Calculated properties

With r2SCAN + SOC, we obtain for p-type carriers in trigonal BaBi2Sr2 [P-3m1] (remark: The undoped crystal's own electrons and holes change the coefficient by 10 μV/K or more up to 10¹⁸ per cm³ at 900 K, and the second set's often at heavier doping and lower temperature too. Those values hang on the gap, and on giving electrons and holes the same relaxation time. r2SCAN usually makes a gap too narrow. HSE06 gives these bands a gap of 1.01 eV) a S at carrier concentration 1e+18 cm⁻³ and T = 600 K of 620 μV K⁻¹, a S at carrier concentration 1e+19 cm⁻³ and T = 600 K of 423 μV K⁻¹, a S at carrier concentration 1e+20 cm⁻³ and T = 600 K of 240 μV K⁻¹ and a S at carrier concentration 1e+21 cm⁻³ and T = 600 K of 107 μV K⁻¹.
In experiments on CdTe (F-43m), the shear modulus is 14.2 GPa and the Young's modulus is 36.5 GPa. With r2SCAN+rVV10, we obtain for cubic CdTe a modulus of rigidity of 14 GPa and a Young's modulus of elasticity of 36.8 GPa.
With HSE06, we obtain for L-FOSb [Pnma] a theoretical smallest direct band-gap energy Eg,dir of 4.54 eV, a theoretical band-gap energy (incl. SOC) of 4.16 eV and a theoretical smallest direct gap including spin–orbit coupling (SOC) of 4.52 eV.
Calculations on tetragonal CFe2ScV [P4/mmm] with PET-OMat-S (machine-learned potential) yield a Hill shear modulus of 63.78 GPa, a Young's modulus (Voigt–Reuss–Hill average) of 167.1 GPa, a c11 of 264.2 GPa, a c12 of 115.9 GPa, a c13 of 68.41 GPa and a c33 of 287.6 GPa.
Calculations on Nb2P3 [C2/m] with PET-OMat-S (machine-learned potential) (remark: without LO-TO splitting) yield a top zone-centre optical mode of 424 cm⁻¹.
With DD-RSH-CAM, we obtain for interstitial Al in zinc-blende AlP [F-43m] a (+3/+2) charge transition level above the VBM of 0.98 eV, a (+3/+2) charge transition level below the CBM of 1.53 eV, a (+2/+1) charge transition level above the VBM of 1.94 eV, a (+2/+1) charge transition level below the CBM of 0.57 eV, a (+1/0) charge transition level above the VBM of 2.45 eV and a donor ionization energy (+1/0) of 0.05 eV.
With CAM-B3LYP+SOC, we obtain for tetragonal CdCr2O8Sr [I-4m2] a theoretical Eg^dir of 7.032 eV.
With r2SCAN + SOC, we obtain for electrons in Mg3BiN [Pm-3m] (remark: The undoped crystal's own electrons and holes change the coefficient by 10 μV/K or more up to 10¹⁸ per cm³ at 900 K, and the second set's often at heavier doping and lower temperature too. Those values hang on the gap, and on giving electrons and holes the same relaxation time. r2SCAN usually makes a gap too narrow. HSE06 gives these bands a gap of 0.80 eV) a S at carrier concentration 1e+18 cm⁻³ and T = 600 K of -493 μV K⁻¹, a S at carrier concentration 1e+19 cm⁻³ and T = 600 K of -299 μV K⁻¹, a S at carrier concentration 1e+20 cm⁻³ and T = 600 K of -133 μV K⁻¹ and a S at carrier concentration 1e+21 cm⁻³ and T = 600 K of -57 μV K⁻¹.
Calculations on tetragonal Sn3SrTe4 [P4/mmm] with r2SCAN+rVV10 yield an average Bader volume per Sr atom of 19.7 Å³, an average Bader volume per Sn atom of 26.6 Å³ and an average Bader volume per Te atom of 41.6 Å³.
With r2SCAN+U shifted to the HSE06 gap, we obtain for triclinic CoMn2O12P3 [P-1] a theoretical absorption onset relative to the band gap of 0.18 eV, an optical absorption edge at 10 μm⁻¹ (direct transitions only) of 2.38 eV, a 589 nm absorption coefficient due to k-conserving transitions of 0.00 per μm and an ideal solar cell efficiency for a 0.5 μm thick absorber with direct absorption only of 14.4 %.
Calculations on hexagonal Bi2Sc6W [P-62m] with r²SCAN yield a modulus of rigidity of 43.9 GPa, a Young's modulus of elasticity of 109 GPa, a Poisson's ratio ν of 0.24, a crystal density of 6.75 g/cm³, a hydrostatic bulk modulus of 70.1 GPa and a universal anisotropic index of 0.17.
With r²SCAN, we obtain for MnGa3Nb11WO36 [P1] an atomic volume of 12 Å3/atom.